Calculated properties

orthorhombic Zr12Si8SeS3 (space group Pmmn, No. 59) was studied in r²SCAN, where its total magnetic moment per formula unit equals 0.00 μB.